When cubic BaTiO3 is calculated with PBE, the cell volume V is 65.42 Å³ and the number of formula units Z is 1.
We ran PW91 on wurtzite SiGe (P63mc) and found that its volume of the unit cell (4 atoms) is 87.55 Å³ and its volume per atom is 21.89 Å³.
We ran r2SCAN on Sr2GdAlO5 (Ima2) and found that its conventional cell volume is 493.2 Å³ and its number of formula units Z is 4.
We ran r2SCAN on SiC (P42/mnm) and found that its volume of the unit cell (8 atoms) is 86.08 Å³.
We ran PBEsol0 on Li1 Rh1 Te2 (R-3m) and found that its unit cell volume (hexagonal axes) is 265.9 Å³, its number of atoms in the cell is 12 and its volume per atom is 22.16 Å³.
When CoRhAs2 (Pmn21) is calculated with HISS+SOC, the unit-cell volume is 112.1 Å³ and the number of atoms in the cell is 8.
We ran r2SCAN on Al3 Co1 Ru2 (P-3m1) and found that its cell volume is 76.02 Å³, its number of atoms in the cell is 6 and its volume per atom is 12.67 Å³.
When Ba1 O6 Sr1 Zn4 (C2/m) is calculated with LDA, the volume of the conventional unit cell (24 atoms) is 293.6 Å³.
When B7 In1 N8 (P-6m2) is calculated with PBE+D3(BJ), the volume of the conventional unit cell is 172.2 Å³, the number of formula units Z is 1 and the volume per atom is 10.76 Å³.
We ran MACE-MPA-0 (machine-learned potential) on cubic Na2S and found that its volume of the unit cell (12 atoms) is 284.9 Å³.
When Mo1 Se1 Te1 (P-6m2) is calculated with LDA, the unit cell volume (Z = 2) is 128.7 Å³.
We ran PBEsol on Co1 Ni3 Si1 V3 (Pm) and found that its volume of the conventional unit cell is 91.37 Å³ and its number of formula units Z is 1.
We ran BEEF-vdW on B5N2SbPAs (Cm) and found that its conventional cell volume (20 atoms) is 215.5 Å³ and its volume per atom is 10.78 Å³.
When In1 Na1 O1 (P4/mmm) is calculated with SevenNet-0 (machine-learned potential), the conventional cell volume (3 atoms) is 52.16 Å³.
We ran PBEsol on Co1 Si1 Zn1 (P21/m) and found that its unit cell volume is 79.80 Å³ and its number of formula units Z is 2.
We ran r2SCAN on C2 Mn1 V3 (Pc) and found that its unit-cell volume (12 atoms) is 128.2 Å³.
We ran PET-OMat-S (machine-learned potential) on P2 Rh2 Y1 (P4/nmm) and found that its cell volume V (10 atoms) is 160.9 Å³ and its volume per atom is 16.09 Å³.
When Ta4AsP7 (P1) is calculated with HSE06, the conventional cell volume (12 atoms) is 191.9 Å³ and the volume per atom is 16.00 Å³.
When PbYbF5 (C2/c) is calculated with r2SCAN, the unit-cell volume is 383.9 Å³ and the number of formula units Z is 4.
We ran PBEsol on Mo3 Ta1 (Cmcm) and found that its volume of the conventional unit cell is 253.1 Å³ and its number of atoms in the cell is 16.
We ran PBEsol on Zn2PSe4 (I-42m) and found that its unit cell volume (14 atoms) is 318.7 Å³.
We ran r2SCAN on In2 Ni3 Sn1 (P6/mmm) and found that its volume of the unit cell (Z = 1) is 101.8 Å³.
When Zn4S3Te (Cm) is calculated with N12, the unit-cell volume is 340.8 Å³ and the number of atoms in the cell is 16.
We ran r2SCAN on As6 Ca4 O19 (I23) and found that its conventional cell volume (58 atoms) is 655.4 Å³.